First-principles data

EuKPSe4 (P2_1/m) by r²SCAN+rVV10 → n(K 3p) per atom summed over filled states 6.0, normalized first moment of the occupied K 3p projected density of states about the VBM -15.11 eV, n(Eu 5d) per atom summed over filled states 1.4, n(Eu 4f) per atom summed over filled states 6.9, normalized first moment of the occupied Eu 4f projected density of states about the VBM -0.07 eV, n(P 3p) per atom summed over filled states 2.9
CaLi2B3 (Cmcm) by rev-vdW-DF2 → D_calc 1.87 g/cc, energy relative to the most stable decomposition products 114 meV per atom, DOS(E_F) 0.19 per eV per atom
MnLa2O6 (C2/c), at a temperature of 300 K by r²SCAN+U → κ_ph ∥ a 2.3 W/mK, b-direction phonon thermal conductivity k_ph 3.3 W/mK, lattice thermal conductivity κ_l in the c direction 3.6 W/mK
Cs2SiTe4 (C2/m) by r²SCAN+rVV10 → C11 27.5 GPa, C12 6.0 GPa, C13 10.6 GPa, C22 29.1 GPa, C23 4.4 GPa, C33 22.9 GPa